First-principles data

Cs3Ac2PaTe6 (C2/m) / r2SCAN+rVV10 / unit cell volume: 1053 Å³ / number of atoms in the cell: 24
wurtzite AlN (P63mc) / PET-MAD-S 1.6 (machine-learned potential) / conventional cell volume: 41.63 Å³ / number of formula units Z: 2 / volume per atom: 10.41 Å³
Mg2TiO4 (P-3m1) / HSE / volume of the conventional unit cell (Z = 2): 158.8 Å³
FeCoB (Pmma) / r²SCAN / unit cell volume (18 atoms): 162.9 Å³
ZrNb4Mn5 (P4/mmm) / r²SCAN / unit-cell volume (10 atoms): 145.4 Å³
SnGe2O6 (P4_2/mnm) / r²SCAN / unit-cell volume (18 atoms): 184.3 Å³
Mg5S3Te2 (Immm) / PET-OMat-S (machine-learned potential) / unit cell volume: 426.8 Å³ / number of atoms in the cell: 20 / volume per atom: 21.34 Å³
Ga3AlSb4 (Cm) / MACE-MPA-0 (machine-learned potential) / unit-cell volume (16 atoms): 484.9 Å³
SrScNi2Ga2 (P-3m1) / GGA-PBEsol / cell volume (Z = 1): 111.8 Å³
Sc3Ag2Sn (Cmmm) / r²SCAN / conventional cell volume (Z = 2): 250.3 Å³
NaMgGa4 (P-6m2) / r²SCAN / unit-cell volume (6 atoms): 114.2 Å³
BeMnO2 (I-42d) / HSE (remark: not the ground state) / cell volume V (Z = 4): 153.7 Å³
La2PtAuZn4 (Amm2) / BLYP / cell volume V (Z = 2): 354.7 Å³
MgCd3Te3Se (R3m) / MACE-MPA-0+D3(BJ) (machine-learned potential) / cell volume V (hexagonal axes): 788.4 Å³ / number of atoms in the cell: 24
CsCl-type LiAu (Pm-3m) / MACE-MPA-0 (machine-learned potential) / unit cell volume: 30.77 Å³ / number of formula units Z: 1
cubic thallium iodide (Pm-3m) / PW91 / conventional cell volume: 77.87 Å³ / number of atoms in the cell: 2
RuNb2O5 (C2/m) / r²SCAN / cell volume V: 2235 Å³ / number of atoms in the cell: 160
silver indium sulfide (Pna2_1) / r2SCAN+rVV10 / cell volume (Z = 4): 388.2 Å³ / volume per atom: 24.26 Å³
Nb2GaB (P6_3/mmc) / r²SCAN / volume of the conventional unit cell: 121.0 Å³ / number of formula units Z: 2 / volume per atom: 15.13 Å³
AuZn3 (Pmmn) / r²SCAN / conventional cell volume (Z = 2): 118.4 Å³
scandium oxide (P-4m2) / GGA-PBEsol / volume of the unit cell: 63.08 Å³ / number of atoms in the cell: 5
InSrN (P4_2/mmc) / PET-MAD-S 1.6 (machine-learned potential) / cell volume: 129.0 Å³ / number of atoms in the cell: 6
BeAl3As3Te (R3m) / r²SCAN / volume of the conventional unit cell (hexagonal axes): 548.9 Å³ / number of formula units Z: 3
Ta2Be3Ga (P63/mmc) / r²SCAN / volume of the unit cell: 147.7 Å³ / number of atoms in the cell: 12